orthorhombic AlMg2AsN4 (Pmn21, no. 31)
functional: DFT (r2SCAN)
shear modulus: 87 GPa
Young's modulus: 220 GPa